We ran MACE-MPA-0 (machine-learned potential) on rhombohedral CdTlAs3O6 (space group #146) and found that its cell volume V (hexagonal axes) is 686.2 Å³, its number of formula units Z is 3 and its volume per atom is 20.79 Å³.

We ran GGA-PBEsol on PtCo4Ni3 (space group Pmm2) and found that its cell volume V is 88.79 Å³, its number of atoms in the cell is 8 and its volume per atom is 11.10 Å³.

When Ni17Rh2O20 (space group P-1) is calculated with r²SCAN, the cell volume V (Z = 1) is 364.3 Å³.

We ran GGA-PBEsol on orthorhombic NbTiSiGe (space group #47) and found that its cell volume V (Z = 1) is 62.26 Å³ and its volume per atom is 15.56 Å³.

We ran r²SCAN on rhombohedral GeCSi6 (space group #146) and found that its cell volume V (hexagonal axes) is 385.7 Å³, its number of formula units Z is 3 and its volume per atom is 16.07 Å³.

We ran MACE-MPA-0 (machine-learned potential) on trigonal BaFePtO6 (space group #163) and found that its cell volume V is 278.0 Å³ and its number of atoms in the cell is 18.

We ran GGA-PBE on Ge(TeO3)2 (space group P21/c) and found that its cell volume V is 286.2 Å³ and its number of formula units Z is 2.

We ran MACE-MPA-0 (machine-learned potential) on rhombohedral SrWF6 (space group #166) and found that its cell volume V (hexagonal axes) is 349.5 Å³ and its number of atoms in the cell is 24.

We ran PET-MAD-S 1.6 (machine-learned potential) on hexagonal Y3AgAl3Ge2 (space group #189) and found that its cell volume V is 183.6 Å³ and its number of atoms in the cell is 9.

When CaAg3Ga2 (space group Cmmm) is calculated with vdW-DF3-opt2, the cell volume V (Z = 2) is 234.1 Å³.

We ran SCAN on tetragonal CsHS (space group #107) and found that its cell volume V is 200.0 Å³, its number of formula units Z is 2 and its volume per atom is 33.34 Å³.

When tetragonal Li (space group #139) is calculated with rev-vdW-DF2, the cell volume V (2 atoms) is 40.36 Å³.

When trigonal AgAl (space group #156) is calculated with PET-OMAD-S (machine-learned potential), the cell volume V is 65.15 Å³, the number of formula units Z is 2 and the volume per atom is 16.29 Å³.

We ran r²SCAN on rhombohedral WRuNiSi3 (space group #160) and found that its cell volume V (hexagonal axes, 18 atoms) is 264.2 Å³.

We ran MACE-MPA-0 (machine-learned potential) on orthorhombic NbNi5 (space group #65) and found that its cell volume V is 143.8 Å³, its number of formula units Z is 2 and its volume per atom is 11.99 Å³.

We ran r2SCAN+rVV10 on tetragonal Ti2PdPtZn2In2 (space group #115) and found that its cell volume V is 129.9 Å³ and its number of atoms in the cell is 8.

We ran GGA-PBEsol on rhombohedral Li2I3 (space group #167) and found that its cell volume V (hexagonal axes) is 855.1 Å³ and its number of formula units Z is 6.

We ran r²SCAN on tetragonal Ba10Th5Ta8W2N30 (space group #87) and found that its cell volume V is 1768 Å³ and its number of formula units Z is 2.

We ran MACE-MPA-0 (machine-learned potential) on GeSn4SiN8 (space group Pm) and found that its cell volume V is 212.0 Å³ and its number of formula units Z is 1.

We ran HSE on Li3Ti3Ir3SnSi2 (space group Imm2) and found that its cell volume V (Z = 2) is 330.8 Å³ and its volume per atom is 13.78 Å³.

We ran r²SCAN on orthorhombic NaTaO3 (space group #63) and found that its cell volume V is 471.9 Å³, its number of formula units Z is 8 and its volume per atom is 11.80 Å³.

When monoclinic TaNb3P3N (space group #8) is calculated with r²SCAN, the cell volume V is 234.0 Å³ and the number of atoms in the cell is 16.

When diamond cubic Si is calculated with WC, the cell volume V is 163.5 Å³ and the number of atoms in the cell is 8.

We ran r²SCAN on monoclinic Ba3SrN2F2 (space group #8) and found that its cell volume V (16 atoms) is 349.6 Å³.